Computed values

- Sn4TeSe3 (Pm): r2SCAN+rVV10 unit cell volume 228.4 Å³, number of formula units Z 1
- tetragonal Th2Ag (I4/mcm, tetragonal): r2SCAN+D3(BJ)-ATM unit cell volume 331.8 Å³, number of atoms in the cell 12, volume per atom 27.65 Å³
- orthorhombic SrAgScTe3 (Cmcm, orthorhombic): r2SCAN+rVV10 volume of the unit cell 691.2 Å³, number of formula units Z 4
- hexagonal IrPtGe (P-62m, hexagonal): DFT-r2SCAN volume of the unit cell (Z = 3) 136.2 Å³, volume per atom 15.13 Å³
- Zn2SnGeP4 (I-4): DFT-r2SCAN conventional cell volume (16 atoms) 339.7 Å³
- orthorhombic HfCrAl (Amm2, orthorhombic): DFT-r2SCAN volume of the conventional unit cell (Z = 8) 406.6 Å³
- tetragonal RhCu2Al (P4/mmm, tetragonal): MS-B86bl cell volume V 50.23 Å³, number of formula units Z 1, volume per atom 12.56 Å³
- tetragonal Sr2TiNbO6 (P4/mmm, tetragonal): DFT-r2SCAN unit cell volume 125.8 Å³, number of formula units Z 1
- triclinic CsTe4Se2 (P1, triclinic): r2SCAN+rVV10 cell volume (Z = 2) 525.3 Å³
- Li2CdSn (P63/mmc): DFT-r2SCAN conventional cell volume 174.5 Å³, number of atoms in the cell 8
- orthorhombic Bi2PtO6 (Pna2_1, orthorhombic): r2SCAN+rVV10 unit cell volume (36 atoms) 478.1 Å³
- orthorhombic C5H9FN2O3 (P2_12_12_1, orthorhombic): r2SCAN+rVV10 conventional cell volume (80 atoms) 720.0 Å³
- Pb2MgSnTe4 (P4mm): vdW-DF3-opt2 unit cell volume 256.5 Å³, number of atoms in the cell 8
- Ru7Al3 (C2/m): DFT-r2SCAN unit cell volume 271.8 Å³, number of formula units Z 2
- monoclinic Mg2InAl2 (P2/m, monoclinic): DFT (LDA) unit cell volume 97.49 Å³, number of formula units Z 1, volume per atom 19.50 Å³
- LiBF4 (P-43m): DFT-PBEsol volume of the conventional unit cell (6 atoms) 59.23 Å³